{"formula": "S5 Te2 Zn7", "sg": "R3m", "xc": "DFT-r2SCAN", "cell volume V (hexagonal axes) [Å³]": 923.8, "number of atoms in the cell": 42}
{"formula": "Nb2 Pd1", "sg": "P-3m1", "xc": "DFT-r2SCAN", "volume of the unit cell (3 atoms) [Å³]": 50.91}
{"formula": "Al1 As4 Ga1 In6 Sb4", "sg": "Pm", "xc": "DFT-PBE", "unit cell volume [Å³]": 498.5, "number of formula units Z": 1}
{"formula": "YTi6Sn4", "sg": "R-3m", "xc": "PET-OMat-S (machine-learned potential)", "cell volume V (hexagonal axes, 33 atoms) [Å³]": 660.9}
{"formula": "Ta3Nb3P2N4", "sg": "P1", "xc": "DFT-PBE", "unit cell volume [Å³]": 153.0, "number of formula units Z": 1, "volume per atom [Å³]": 12.75}
{"formula": "Li2BeH4 (lithium tetrahydroberyllate)", "sg": "Pc", "xc": "DFT-r2SCAN", "unit cell volume (Z = 2) [Å³]": 127.3}
{"formula": "H6 Li1 Rb2 Y1", "sg": "Fm-3m", "xc": "DFT-PBE", "cell volume V (40 atoms) [Å³]": 678.8}
{"formula": "Cd1 O4 Sn3", "sg": "Pmm2", "xc": "r2SCAN+D3(BJ)", "volume of the conventional unit cell (8 atoms) [Å³]": 134.4, "volume per atom [Å³]": 16.80}